First-principles data

- La3CoPt (space group P21/c): DFT-r2SCAN ρλ along the worst axis 37.2 ×10⁻¹⁶ Ω m²
- Y2PdGa2 (space group C2/m): DFT-r2SCAN ρλ along the worst axis 54.3 ×10⁻¹⁶ Ω m²
- Zr3Ru2In (space group P4/mmm): DFT-r2SCAN ρλ along the worst axis 24.5 ×10⁻¹⁶ Ω m²
- Mg4CuAg2 (space group R-3m): DFT-r2SCAN ρλ along the worst axis 21.3 ×10⁻¹⁶ Ω m²